DFT results

Crystal; Symmetry; Case; Theory; Result
double perovskite Ca3OsO6; -; -; r²SCAN; "bulk over shear modulus 2.13; longitudinal sound speed 6.34 km/s; transverse sound speed 3.41 km/s; mean sound speed 3.81 km/s; Debye temperature 485 K; minimum lattice thermal conductivity 1.3 W/(m K)"
hexagonal Ga2 La1 Ru3; P6/mmm, #191; 99Ru Mössbauer spectroscopy; r²SCAN; "isomer shift against Ru metal (Ru) -0.23 mm/s; quadrupole coupling (Ru) -0.52 mm/s; field gradient Vzz (Ru) -6.77 ×10²¹ V/m²; field gradient's asymmetry (Ru) 0.07"
rhombohedral Pd3 Si2; R-3m, #166; under biaxial strain of -1.2% in the (0001) plane; PBEsol; volume 14 Å³/atom
tetragonal F8 Na2 Pu1; I4/mmm, #139; -; r²SCAN; mean electron effective mass 33.00 m_e